DFT results

r²SCAN+rVV10 gives RhSF [P3m1] (evaluated at temperature T = 600 K) a lattice contribution to the thermal conductivity of 16 W/m-K, an isotopically pure lattice thermal conductivity of 16 W/m-K, a κph with boundary scattering for 100 nm grains of 12 W/m-K, a phonon thermal diffusivity Dph of 6.1 mm²/s, a heat capacity at constant volume (Cv) of 2.66 MJ/(m³ K) and a mode-heat-capacity-weighted average anharmonic linewidth as a percentage of frequency of 2.4.

r²SCAN gives Zr4Zn2ON [Amm2] a shear sound speed (polycrystalline) of 3.473 km s⁻¹ and a Debye temperature from elastic wave velocities of 461.0 K.

r²SCAN+rVV10 predicts that a hexagonal NiAs(10-11)/rhombohedral SrNiF6(11-20) junction has a shortest interatomic distance across the interface of 1.88 angstrom and an interface dipole Δ of -2.74 eV.

r²SCAN+rVV10 gives BaPbSn2Te4 [P2/m] a Sn–Te nearest-neighbor distance of 3.16 angstrom, a Pb–Te nearest-neighbor distance of 3.32 angstrom and a Ba–Te nearest-neighbor distance of 3.40 angstrom.

HISS gives NiIr2 [P-3m1] (uniaxially strained by +2% along [11-20], zero transverse strain) a theoretical band gap of 0.00 eV.

r²SCAN gives AlGaTi [I41/amd] a Drude plasma frequency of 3.30 eV, a root-mean-square Fermi velocity of 4.61 ×10⁵ m/s, an electrical resistivity times electron MFP of 22.0 ×10⁻¹⁶ Ω m², a smallest intraband plasma frequency of 2.70 eV, a highest plasma frequency ωp in any direction of 3.57 eV and a resistivity scaling figure of merit ρλ for the best axis of 18.6 ×10⁻¹⁶ Ω m².

r²SCAN+U gives Sr6MnIn(BO3)6 [P-1] (at 600 K) a third- to second-order force ratio F3/F2 in percent at classical thermal displacements of 20, a 100 × τ_4ph⁻¹/τ_total⁻¹ for heat-carrying modes of 11 and an off-diagonal contribution to lattice thermal conductivity in percent of 37.

PBEsol predicts that Sc2ZrNiCu2Al3 [Amm2] has a density of states N(E) averaged over approximately EF ± 0.2 eV of 0.562 states/eV per atom, a G_Hill of 56.68 GPa, a modulus of elasticity (Hill average) of 146.7 GPa, a ν_VRH of 0.294, a vL (polycrystal) of 6.123 km s⁻¹ and a shear sound speed (polycrystalline) of 3.308 km s⁻¹.

PET-OMat-S (machine-learned potential) gives Cu3ZnAu12 [Im-3m] a shear sound speed (polycrystalline) of 1.172 km s⁻¹ and a Debye temperature from elastic wave velocities of 155.2 K.

HSE06 gives Pu3CuS6 [Cmc21] a theoretical band gap of 0.58 eV.

HSE06 + spin-orbit coupling gives electrons in the conduction band of Bi2OSe2 [P4/nmm] a thermopower at 900 K for a doping level of 1e+18 cm⁻³ of -124 μV/K, a thermopower at 900 K for a doping level of 1e+19 cm⁻³ of -259 μV/K, a thermopower at 900 K for a doping level of 1e+20 cm⁻³ of -160 μV/K and a thermopower at 900 K for a doping level of 1e+21 cm⁻³ of -70 μV/K.

HSE06 predicts that In4GeS4 [Pa-3] has a formation energy per atom of -0.58 eV per atom.

HISS gives Ag3Dy3Si2Ge [P-62m] a magnetization M of 1.68 μB/atom.

r²SCAN with HSE06 band edges gives a Li-for-Sr substitution in Y2SrSi3O10 [P-1] (remark: further charges may be stable) a ZPL (e⁻ capture at q = 0) of 5.01 eV, a reorganisation energy λ for electron capture by a centre of charge 0 of 1.39 eV, a mean phonon energy ħω for electron capture at q = 0 of 71 meV, a S (Huang–Rhys, lower bound) for e⁻ capture at q = 0 of 19.6, a classical barrier for nonradiative electron capture in the 0 charge state of 2.34 eV and a luminescence band maximum for radiative capture of an electron by the defect with charge 0 of 3.61 eV.

r²SCAN+rVV10 with HSE06 band edges gives a Se monovacancy in GeSe2 (germanium diselenide) [Fdd2] (Wyckoff position 16b at (0.05, 0.07, 0.21)) (remark: further charges may be stable; From another starting structure this defect rearranged the whole cell, so a lower form exists, its energies are upper limits, and its levels may be wrong) a ZPL energy for hole capture by the -1 charge state of 1.70 eV, an E_rel (h⁺ capture at q = -1) of 0.56 eV, an avg. phonon energy (h⁺ capture at q = -1) of 16 meV, a classical activation energy for non-radiative capture of a hole by the defect with charge -1 of 0.59 eV, an emission maximum assuming radiative hole capture by a center of charge -1 of 1.15 eV and a luminescence band width at 300 K for capture of a hole by the defect with charge -1 of 0.41 eV.

r²SCAN + spin-orbit coupling gives C16H12N8Zn [C2/c] an electronic band gap at the r2SCAN+SOC level of 3.88 eV.

HSE06 gives TcNaF6 [P312] a theoretical band gap of 2.06 eV.

r²SCAN predicts that Rh2Nb (010) [Cmmm] (top layer Rh, then Nb) has an outward relaxation of surface Rh atoms relative to the slab center of -0.08 angstrom.

r²SCAN+U predicts that Cr2PdO6 [Pnnm] has a Pd a-axis RMS displacement at 298 K of 0.057 angstrom, a root-mean-square displacement of palladium atoms along b at 298 K of 0.045 angstrom, a u_rms,∥c(Pd, 298 K) of 0.050 angstrom, a Cr a-axis RMS displacement at 298 K of 0.060 angstrom, a root-mean-square displacement of chromium atoms along b at 298 K of 0.053 angstrom and a u_rms,∥c(Cr, 298 K) of 0.054 angstrom.

r²SCAN predicts that Er4Na5Si4O16F [I-4] has an average electron effective mass of 0.51 mₑ.

r²SCAN+U predicts that NiCuF6 [R-3] has a m(Cu) of -1.18 Bohr magnetons and a m(Ni) of 2.17 Bohr magnetons.

r²SCAN+rVV10 gives UBa2Tl3S6 [C2/m] an electron effective mass mn* (density of states) of 7.7 mₑ, an effective density of states in the conduction band at 300 K of 5.3e+20 cm⁻³, an energy distance to the next-lowest conduction band with the same spin orientation of 0.02 eV, a density of states effective mass of holes of 20 mₑ, an effective density of states at the valence band edge at 300 K of 2.2e+21 cm⁻³ and a splitting between the top valence band and the next same-spin band of 0.26 eV.

r²SCAN gives Pt5Nb4Ge5 [I-4] an electron effective mass mn* (density of states) of 0.95 mₑ, an effective density of states in the conduction band at 300 K of 2.3e+19 cm⁻³, a spacing of the two lowest CBs of 0.35 eV, a hole effective mass of 2.0 mₑ, a density of states effective mass of holes of 4.4 mₑ and an effective density of states at the valence band edge at 300 K of 2.3e+20 cm⁻³.

HSE06 + spin-orbit coupling gives electrons in the conduction band of D024 Ni3Ti a thermopower at 900 K for a doping level of 1e+18 cm⁻³ of 26 μV/K, a thermopower at 900 K for a doping level of 1e+19 cm⁻³ of 26 μV/K, a thermopower at 900 K for a doping level of 1e+20 cm⁻³ of 25 μV/K and a thermopower at 900 K for a doping level of 1e+21 cm⁻³ of 20 μV/K.

r²SCAN+U predicts that Nb3CrBa4O12 [Im-3m] has a magnetization M of 0.05 μB/atom.

r²SCAN+rVV10 with HSE06 band edges gives a film of tetragonal InPS4(100) on monoclinic Te2O5(001) a VBO (InPS4 − Te2O5) of 1.58 eV and a CBO (InPS4 − Te2O5) of 1.72 eV.

r²SCAN shifted to the HSE06 gap + spin-orbit coupling predicts that U3CaK4S12 [Im-3m] has a static refractive index n(0) of 3.05, an optical dielectric constant of 9.28, a refractive index at a wavelength of 589 nm of 2.53, a lowest photon energy with direct absorption coefficient α_dir ≥ 1 μm⁻¹ of 0.99 eV, a theoretical energy difference ΔE (absorption onset minus band gap) of 0.04 eV and a lowest photon energy with direct absorption coefficient α_dir ≥ 10 μm⁻¹ of 1.09 eV.

r²SCAN+rVV10 predicts that a sheet of GeSbTe3 [R3m] (2 layers) has a cleavage energy Ecl of 0.38 J/m².

r²SCAN+U predicts that LiMn2(P2O7)2 [P1] has a mean atomic volume of 11.8 A^3/atom.

r²SCAN gives USc3Ba4O12 [Im-3m] an interband contribution to ε2 at 0.5 eV of 2.9, an interband contribution to ε2 at 0.75 eV of 5.1, an interband contribution to ε2 at 1 eV of 1.2, an interband contribution to ε2 at 1.25 eV of 0.68, an interband contribution to ε2 at 1.5 eV of 1.0 and an interband contribution to ε2 at 2 eV of 0.40.

r²SCAN gives Ta2S3 [P6322] a magnetization M of 0.00 μB/atom.

r²SCAN gives Ce8C4O3 [C2/m] a Ce–C nearest-neighbor distance of 2.51 angstrom and a Ce–O nearest-neighbor distance of 2.56 angstrom.